- Au (111)/Bi$_2$Al$_4$O$_9$ (010) stack: r2SCAN+rVV10 minimum distance across the interface d$_{min}$ 2.62 Å, interfacial dipole energy 1.10 eV
- cubic Ho$_3$Ni$_6$Al$_2$ in Im$\bar{3}$m: r²SCAN heat of formation -0.57 eV/atom
- tetragonal Ni$_9$Be$_3$Si$_4$ in P4/mmm: r²SCAN shear modulus 63 GPa, E-modulus 171 GPa
- orthorhombic Na$_2$LaInF$_8$ in Pmmm: r²SCAN ΔE$_{hull}$ 44 meV per atom, E$_{coh}$ per atom 4.70 eV/atom, mass density 4.63 g/cc